Q: What does r2SCAN+rVV10 give for dipotassium hexachlororuthenate (#12)?
A: The magnetic moment is 0.0 μB/atom.